lithium cerium magnesium selenide (Li2CeMgSe4) (No. 10) was studied in r2SCAN meta-GGA, where its max. phonon frequency equals 315 cm^-1, its ω_LO,max at Γ equals 315 cm^-1, its average phonon frequency equals 147 cm^-1, its first-moment Debye temperature equals 282 K, its widest gap in the phonon density of states equals 0 cm^-1 and its vibrational energy at 0 K equals 27.3 meV/atom.